First-principles data

crystal; space group; system; theory; result
Li₂Sc₂IrPdSn₂; P4̄m2; -; r2SCAN; "energy above the hull (EAH) 0.0 meV/atom; E_coh 4.43 eV/atom; DOS(E_F) 0.42 per eV per atom; band value of the electronic specific heat coefficient 7.92 mJ/(mol K²); theoretical density 7.82 g cm⁻³; formation enthalpy with spin-orbit coupling -0.806 eV/atom"
CaZrSi2O7; C2; element: Ca; r2SCAN, harmonic, at constant volume; r2SCAN harmonic phonon heat capacity at 298 K 185 J/(mol K)
NiRh4Pt7; P-3m1; -; r2SCAN; "energy above the hull (EAH) 33 meV/atom; E_coh 5.53 eV/atom; DOS(E_F) 1.41 per eV per atom; band value of the electronic specific heat coefficient 39.8 mJ/(mol K²); theoretical density 17.49 g cm⁻³; formation enthalpy with spin-orbit coupling -0.020 eV/atom"
IrNi6Cu5; Immm; -; PBEsol+DMFT; coefficient of the T-linear term in the electronic heat capacity 70.86 mJ/(mol K²)
TiAu₃Zn₂(110) surface; P4/mmm; 4.3 Å thick film; PBEsol+DMFT; coefficient of the T-linear term in the electronic heat capacity 26.058 mJ/(mol K²)
Na₅ErMo₄O₁₆; I4₁/a; -; r2SCAN; "phonon entropy at 50 K 47 J/(mol K); phonon entropy at 100 K 164 J/(mol K); phonon entropy at 200 K 398 J/(mol K); phonon entropy at 298 K 580 J/(mol K); phonon entropy at 600 K 967 J/(mol K); phonon entropy at 1000 K 1279 J/(mol K)"
Cu₁₆Zn₈Sn₇CS₃₂; Cm; -; r2SCAN, harmonic; "r2SCAN ratio of the top to the bottom of the first phonon gap (1 if gapless) 1.25; r2SCAN zero-point vibrational energy 38.2 meV/atom; r2SCAN vibrational entropy at 298 K 1984 J/(mol K)"
Pd₂AuBi; P4/mmm; -; r2SCAN; "energy above the hull (EAH) 55 meV/atom; E_coh 3.64 eV/atom; DOS(E_F) 0.32 per eV per atom; band value of the electronic specific heat coefficient 3.04 mJ/(mol K²); theoretical density 13.95 g cm⁻³; formation enthalpy with spin-orbit coupling -0.105 eV/atom"